First-principles data

Within HSE06+SOC, Cd0.5Mg0.5Te/Hg0.125Cd0.875Te on Cd0.5Mg0.5Te(001) is found to have an electron barrier from the first layer into the second of -0.657 eV, a hole barrier from the first layer into the second of -0.420 eV, a calculated first layer's gap of 2.084 eV and a calculated second layer's gap of 1.008 eV.
Sr2NiPt4Si3 [#115] was studied in DFT-r2SCAN, where its calculated band gap with spin-orbit coupling equals 0.00 eV.